Computed values

We ran r²SCAN on α-SrSi2 and found that its unit cell volume is 279.6 Å³, its number of formula units Z is 4 and its volume per atom is 23.30 Å³.

We ran HSE on Mg6S2Te3Se (space group P1, triclinic) and found that its conventional cell volume is 339.4 Å³ and its number of atoms in the cell is 12.

When Hf3CsSb5 (space group P6/mmm, hexagonal) is calculated with r²SCAN, the unit cell volume (Z = 1) is 289.7 Å³.

When Ti9Co8Sn3C6 (space group P4/mmm) is calculated with r²SCAN, the unit cell volume is 312.5 Å³, the number of atoms in the cell is 26 and the volume per atom is 12.02 Å³.

When Co3TaB2 (space group R-3m, rhombohedral) is calculated with r²SCAN, the unit cell volume (hexagonal axes, Z = 9) is 514.6 Å³ and the volume per atom is 9.530 Å³.

We ran GGA-PBEsol on ZnCd2MgSSe3 (space group Pm, monoclinic) and found that its conventional cell volume is 201.7 Å³ and its number of formula units Z is 1.

We ran GGA-PBE on NiNb4P (space group P4/mcc, tetragonal) and found that its cell volume is 189.0 Å³, its number of formula units Z is 2 and its volume per atom is 15.75 Å³.

We ran r²SCAN on Ni17CuSn4Te2Se2 (space group P4mm) and found that its volume of the conventional unit cell (Z = 1) is 365.0 Å³.

We ran r²SCAN on Ru3AuAl4 (space group Pmmm) and found that its cell volume V (Z = 1) is 109.9 Å³.

When ordered Sn0.25Si0.25Ge0.5 (space group Imm2, orthorhombic) is calculated with GGA-PBEsol, the unit cell volume is 396.3 Å³, the number of atoms in the cell is 16 and the volume per atom is 24.77 Å³.

When AuAlSe2 (space group P2/c) is calculated with r²SCAN, the volume of the unit cell is 176.2 Å³ and the number of formula units Z is 2.

We ran PET-OMat-S (machine-learned potential) on Mo3Ti (space group Fm-3m, cubic) and found that its unit cell volume is 251.3 Å³ and its number of formula units Z is 4.

When In2Y6O (space group Fm-3m, cubic) is calculated with r²SCAN, the cell volume V (36 atoms) is 909.2 Å³.

We ran HSE on Sc2La4O9 (space group Cm, monoclinic) and found that its volume of the conventional unit cell (30 atoms) is 481.3 Å³ and its volume per atom is 16.04 Å³.

When Ga4AlBi5 (space group I-4) is calculated with GGA-PBEsol, the volume of the conventional unit cell is 635.7 Å³ and the number of formula units Z is 2.

We ran GGA-PBEsol on Au3In2Ag (space group C2/m) and found that its conventional cell volume is 227.9 Å³ and its number of atoms in the cell is 12.

When InScO3 (space group R32, rhombohedral) is calculated with GGA-PBEsol, the volume of the unit cell (hexagonal axes) is 364.6 Å³ and the number of formula units Z is 6.

When CuTe (space group Cmcm) is calculated with r²SCAN, the cell volume is 588.7 Å³ and the number of atoms in the cell is 24.

We ran DFT-LDA on MoSiC2 (space group P63mc, hexagonal) and found that its conventional cell volume is 90.19 Å³ and its number of formula units Z is 2.

When Si3Ge5 (space group P-43m, cubic) is calculated with Tersoff (force field), the unit-cell volume is 172.8 Å³ and the number of formula units Z is 1.

When CoMnO3 (space group R-3) is calculated with r²SCAN+U, the unit cell volume (hexagonal axes, Z = 6) is 290.7 Å³.

We ran r²SCAN+rVV10 on TmPm2K3Te6 (space group C2/m, monoclinic) and found that its unit-cell volume is 855.1 Å³ and its number of formula units Z is 2.

When WAl (space group R-3m) is calculated with GGA-PBE, the unit cell volume (hexagonal axes, 6 atoms) is 94.59 Å³ and the volume per atom is 15.76 Å³.

We ran HSE on CdHgS2 (space group Cm, monoclinic) and found that its unit cell volume is 413.0 Å³ and its number of formula units Z is 4.